Simulation summary

| crystal | symmetry | functional | unit-cell volume (hexagonal axes) [Å³] | number of formula units Z | volume per atom [Å³] |
|---|---|---|---|---|---|
| Hg2Zn3S3Te2 | R3m | PBEsol | 746.9 | 3 | 24.90 |